Computed values

Zr2Ti (Pnma); r²SCAN; ε″ (interband, 0.5 eV): 71; ε″ (interband, 0.75 eV): 75; ε″ (interband, 1 eV): 64; ε″ (interband, 1.25 eV): 40; ε″ (interband, 1.5 eV): 34; ε″ (interband, 2 eV): 29
SrAg$_{3}$As$_{2}$ (No. 12); r²SCAN; ε″ (interband, 0.5 eV): 14; ε″ (interband, 0.75 eV): 8.6; ε″ (interband, 1 eV): 8.1; ε″ (interband, 1.25 eV): 8.5; ε″ (interband, 1.5 eV): 10; ε″ (interband, 2 eV): 12
SrPd$_{4}$Ge$_{12}$ (No. 204); r²SCAN; ε″ (interband, 0.5 eV): 130; ε″ (interband, 0.75 eV): 76; ε″ (interband, 1 eV): 58; ε″ (interband, 1.25 eV): 37; ε″ (interband, 1.5 eV): 23; ε″ (interband, 2 eV): 23
YScMg$_{2}$Ag$_{4}$ (No. 166); r²SCAN; ε″ (interband, 0.5 eV): 93; ε″ (interband, 0.75 eV): 35; ε″ (interband, 1 eV): 17; ε″ (interband, 1.25 eV): 11; ε″ (interband, 1.5 eV): 8.8; ε″ (interband, 2 eV): 6.9
Sc2S3-type diytterbium triselenide; r²SCAN+rVV10; ε″ (interband, 0.5 eV): 28; ε″ (interband, 0.75 eV): 16; ε″ (interband, 1 eV): 9.4; ε″ (interband, 1.25 eV): 5.3; ε″ (interband, 1.5 eV): 3.2
CaCu2Si (P63/mmc); r²SCAN; ε″ (interband, 3 eV): 8.3; ε″ (interband, 5 eV): 6.2
CrCo$_{2}$ZnN (No. 123); r²SCAN; ε″ (interband, 3 eV): 11; ε″ (interband, 5 eV): 10
NiCu$_{4}$Ga (No. 12); r²SCAN; ε″ (interband, 0.5 eV): 105; ε″ (interband, 0.75 eV): 36; ε″ (interband, 1 eV): 19; ε″ (interband, 1.25 eV): 19; ε″ (interband, 1.5 eV): 20; ε″ (interband, 2 eV): 16
L10 CrPt; r²SCAN; ε″ (interband, 0.5 eV): 20; ε″ (interband, 0.75 eV): 34; ε″ (interband, 1 eV): 40; ε″ (interband, 1.25 eV): 41; ε″ (interband, 1.5 eV): 31; ε″ (interband, 2 eV): 19
Ti6ON2 (P-31m); r²SCAN; ε″ (interband, 3 eV): 13; ε″ (interband, 5 eV): 7.8
Ba$_{3}$GeCl$_{2}$ (No. 71); r²SCAN+rVV10; ε″ (interband, 0.5 eV): 7.8; ε″ (interband, 0.75 eV): 6.7; ε″ (interband, 1 eV): 6.5; ε″ (interband, 1.25 eV): 5.9; ε″ (interband, 1.5 eV): 6.8; ε″ (interband, 2 eV): 5.1
Sc$_{3}$Ir$_{2}$Pd (No. 123); r²SCAN; ε″ (interband, 0.5 eV): 83; ε″ (interband, 0.75 eV): 48; ε″ (interband, 1 eV): 35; ε″ (interband, 1.25 eV): 34; ε″ (interband, 1.5 eV): 22; ε″ (interband, 2 eV): 11
Mg6IrPt5 (P2/m); r²SCAN; ε″ (interband, 3 eV): 9.0; ε″ (interband, 5 eV): 5.2
Y$_{3}$Ga$_{2}$Al$_{7}$ (No. 65); r²SCAN; ε″ (interband, 3 eV): 20; ε″ (interband, 5 eV): 6.6
Sr$_{2}$Rh$_{3}$PtAs$_{4}$ (No. 115); r²SCAN; ε″ (interband, 3 eV): 6.5; ε″ (interband, 5 eV): 7.3
La8RuAu2 (C2/m); r²SCAN; ε″ (interband, 0.5 eV): 91; ε″ (interband, 0.75 eV): 61; ε″ (interband, 1 eV): 50; ε″ (interband, 1.25 eV): 38; ε″ (interband, 1.5 eV): 29; ε″ (interband, 2 eV): 20